r2SCAN with HSE06 band edges predicts that a substitutional fluorine impurity at the oxygen site (F_O) in GeNb2O6 (#9) (4a site at (0.06, 0.08, 0.29)) (remark: further charges may be stable) has an E_ZPL (hole capture, initial charge 0) of 2.26 eV, a relaxation energy E_rel (hole capture, initial charge 0) of 0.62 eV, an average phonon energy ⟨ħω⟩ for hole trapping at a defect of charge 0 of 82 meV, a lower bound on the Huang–Rhys factor S for hole capture in charge state 0 of 7.5, a classical hole capture barrier (q = 0) of 1.10 eV and an emission peak energy for radiative hole capture in charge state 0 of 1.65 eV.
r2SCAN with HSE06 band edges predicts that an oxygen monovacancy (V_O) in corundum-type Mg4O9Ta2 (Wyck. 6f, x/a = 0.29, y/b = 0, z/c = 0.25) (remark: further charges may be stable) has an E_ZPL (hole capture, initial charge +1) of 3.31 eV, a relaxation energy E_rel (hole capture, initial charge +1) of 1.25 eV, an average phonon energy ⟨ħω⟩ for hole trapping at a defect of charge +1 of 57 meV, a lower bound on the Huang–Rhys factor S for hole capture in charge state +1 of 21.9, a classical hole capture barrier (q = +1) of 0.84 eV and an emission peak energy for radiative hole capture in charge state +1 of 2.05 eV.